Within r²SCAN, half-Heusler ZrPdPb is found to have an E(VB) − E(VB−1) of 0.00 eV.

orthorhombic GdAlO₃ was studied in r²SCAN, where its Λ50 at 300 K (phonon BTE, r2SCAN) equals 82.5 nm and its four-phonon (4ph) share of scattering among the phonons responsible for heat transport at 300 K from the Peierls–Boltzmann equation in r2SCAN equals 4.0 %.

Within r²SCAN+D3(BJ), Er2CCl2 [P-3m1] is found to have a volume of 21.1 Å³ per atom.

Within r²SCAN+rVV10, monoclinic (H₃O)₂SO₄·6H₂O [Cc] is found to have a 1s orbital population per H atom (occupied states) of 0.4, a centre of gravity of the occupied H 1s states with respect to the top of the valence band of -6.71 eV, a 3p orbital population per S atom (occupied states) of 1.2, a centre of gravity of the occupied S 3p states with respect to the top of the valence band of -5.55 eV, a 2p orbital population per O atom (occupied states) of 5.0 and a centre of gravity of the occupied O 2p states with respect to the top of the valence band of -3.29 eV.

A Zn-on-Pt substitution (ZnPt) in Cu3Au-type Pt₃In (1 in 24) was studied in r²SCAN, where its mean density of states in a window of roughly ±0.4 eV centred on EF equals 0.577 states/eV per atom.

LaCeCu2O2Se2 [P4mm] was studied in r²SCAN, where its me* (∥ ab) equals 0.87 m_0.

Within HSE06, tetragonal Ba₅CaGa₂O₂ [I4/mmm] is found to have a transverse elastic wave velocity in the polycrystal of 2.095 km/s and a ΘD (elastic) of 221.2 K.

Within HSE06, orthorhombic Ag₂GeTe₃ [Imm2] is found to have a calculated bandgap of 0.00 eV. When Ag2GeTe3 (phase not stated) is measured, the band gap is 0.25 eV (thermal gap, transport).

Within r²SCAN, orthorhombic Ca₂PdSn [Amm2] is found to have a mean atoms-in-molecules (AIM) basin volume for Ca of 16.2 Å^3, a mean atoms-in-molecules (AIM) basin volume for Pd of 37.1 Å^3 and a mean atoms-in-molecules (AIM) basin volume for Sn of 41.4 Å^3.

PdAlTe4 [C2/m] (-1.6% biaxial strain in the (001) plane) was studied in HSE06, where its volume equals 25.5 Å³ per atom.

trigonal IrGe₄ (101̄0) [P3₁21] (outermost layer Ge, subsurface Ge) was studied in r²SCAN, where its surface relaxation Δz of the outer Ge atoms (relative to the slab center, outward positive) equals -0.29 Å.

Within GW (G0W0 from r²SCAN), rhombohedral LiSr₃Be₃(BO₃)₃F₄ [R3m] is found to have a calculated bandgap of 8.42 eV.

CaAuP [P63/mmc] was studied in r²SCAN, where its formation energy equals -1.01 eV atom⁻¹.

Within HSE06+SOC, p-type conduction in orthorhombic CuAlTeSe [I2₁2₁2₁] is found to have a maximum power factor per unit relaxation time (PF/τ) for Seebeck magnitudes ≥ 100 μV/K at 300 K of 6.7 ×10¹⁰ W/(m K² s).

Within r²SCAN+rVV10 with HSE06 band edges, R-3m Al4C3(0001) on P21/c Bi2O3(010) is found to have a ΔEv (Al₄C₃ relative to Bi₂O₃) of 1.21 eV.

SrLa3Mn3CrO12 [R3] (at 600 K) was studied in r²SCAN+U, where its median phonon mean free path for heat conduction equals 0.86 nm, its median group velocity of heat-carrying phonons equals 2.2 km/s and its thermal-conductivity-weighted median phonon lifetime equals 0.40 ps.

Within r²SCAN, monoclinic V₃Zn₆Al₂Ga [C2/m] (at 8 GPa) is found to have a minimum optical phonon frequency ω_min at the Γ point (imaginary modes negative) of 131.9 cm⁻¹.

Within r²SCAN, Ti4IrPd [P4/mmm] is found to have a maximum ρλ over the transport axes of 28.1 ×10⁻¹⁶ Ω m².

Electrons as charge carriers in tetragonal Ba₃Zr₂O₇ [I4/mmm] was studied in r²SCAN+SOC, where its Seebeck coefficient S at T = 600 K and doping concentration 1e+18 cm⁻³ equals -560 μV K⁻¹, its Seebeck coefficient S at T = 600 K and doping concentration 1e+19 cm⁻³ equals -362 μV K⁻¹, its Seebeck coefficient S at T = 600 K and doping concentration 1e+20 cm⁻³ equals -174 μV K⁻¹ and its Seebeck coefficient S at T = 600 K and doping concentration 1e+21 cm⁻³ equals -65 μV K⁻¹.

Within r²SCAN, rhombohedral CaMg₂Ag₄Al [R3̄m] is found to have a stiffness coefficient c11 of 118 GPa, a stiffness coefficient c12 of 42.8 GPa, a stiffness coefficient c13 of 36.9 GPa, a stiffness coefficient c33 of 47.4 GPa, a stiffness coefficient c44 of 21.0 GPa and a stiffness coefficient c14 of -14.2 GPa.

Within r²SCAN, LaMgAu2Al2 [P-3m1] is found to have a free-carrier plasma frequency of 4.77 eV, an rms band velocity at the Fermi level of 6.13 ×10⁵ m/s, a product of resistivity and mean free path of 13.9 ×10⁻¹⁶ Ω m², a ħω_p,min of 3.19 eV, a highest plasma frequency ωp in any direction of 5.39 eV and an electrical resistivity times electron mean free path (ρ·λ) for transport along the best axis of 11.2 ×10⁻¹⁶ Ω m².

cubic Zr₄Re₂N [Fd3̄m] was studied in r²SCAN, where its imaginary part of the interband dielectric function at 3 eV equals 20 and its imaginary part of the interband dielectric function at 5 eV equals 11.

AlHfON glass (29.9 at.% Al, 8.9 at.% Hf, 58.1 at.% O and 3.1 at.% N) was studied in r²SCAN (remark: a learned potential made the glass), where its static relative permittivity equals 11.8.

cubic Na₂PdH₆ [Fm3̄m] was studied in r²SCAN, where its minimum Pd–H interatomic distance equals 1.62 Å and its minimum Na–H interatomic distance equals 2.58 Å.

Hf on Si's site in Si2ON2 [Cmc21] (in the growth that favours it most) was studied in r²SCAN with HSE06 band edges, where its defect formation energy at the valence band maximum (q = +1) equals 1.71 eV, its defect formation energy at the valence band maximum (q = 0) equals 2.20 eV, its defect formation energy at the valence band maximum (q = -1) equals 8.02 eV, its defect formation energy at the valence band maximum (q = -2) equals 13.16 eV and its defect formation energy at the valence band maximum (q = -3) equals 20.23 eV.

trigonal NbGaF₆ [P312] (+0.8% biaxial strain in the (0001) plane) was studied in r²SCAN (remark: doubtful: it relaxed to a cell whose proportions differ from the given one's by over 8%), where its strain energy equals 0.058 meV/atom and its direction-averaged in-plane stress σip (positive for tension) equals 0.064 GPa.

YIrSi [Pnma] was studied in r²SCAN, where its modulus of rigidity equals 80.0 GPa, its Young's modulus E equals 204 GPa, its Poisson coefficient equals 0.28, its ρ equals 9.56 g/cm^3, its bulk modulus −V(∂P/∂V) equals 151 GPa and its universal anisotropy equals 0.71.

Within r²SCAN, orthorhombic Sr₂SmCu₂GaO₇ [Ima2] is found to have a minimum Ga–O interatomic distance of 1.83 Å, a minimum Cu–O interatomic distance of 1.93 Å, a minimum Sm–O interatomic distance of 2.42 Å and a minimum Sr–O interatomic distance of 2.46 Å.

Within r²SCAN, tetragonal VFe₆Rh [P4/mmm] is found to have a vanadium electric field gradient (Vzz) of 0.77 ×10²¹ V/m², a ηQ(V) of 0.00, an abs(CQ) for V of 0.965 MHz, a highest ν_NQR(V) of 0.207 MHz, a rhodium electric field gradient (Vzz) of -0.71 ×10²¹ V/m² and a ηQ(Rh) of 0.00.

monoclinic SrHI₃O₉ [P2₁/c] was studied in optB88-vdW, where its calculated bandgap equals 3.03 eV.

Within r²SCAN, monoclinic Al₄(P₂S₆)₃ [C2] is found to have a powder SHG coefficient of 3.49 pm/V, a largest nonlinear optical coefficient d with fundamental and second harmonic polarised in the same direction of 5.10 pm/V and a Miller δ of 0.034 pm/V.

P-6m2 MoP(0001) on P-3m1 Ba3MgNb2O9(0001) was studied in r²SCAN+rVV10 (remark: this method failed a lab check: work of separation), where its work of separation equals 1.52 J/m².